Simulation summary

compound	symmetry	case	theory	remark	result
Si2ON2	Cmc21	interstitial Ta	DFT-HSE06	-	ε(-2/-3) − Ev 5.61 eV; Ec − ε(-2/-3) 0.98 eV
Sr2GaTaO6	I4/m	N on O's site, site 4e at 0 0 0.25	DD-RSH-CAM	further charges may be stable	ε(+3/+2) − Ev 1.37 eV; Ec − ε(+3/+2) 5.61 eV; ε(+2/0) − Ev 2.43 eV; Ec − ε(+2/0) 4.54 eV; ε(0/-1) − Ev 2.69 eV; Ec − ε(0/-1) 4.28 eV